We ran GGA-PBEsol on Sr3ZrSn2O9 (space group Cmmm) and found that its cell volume V (Z = 2) is 409.7 Å³.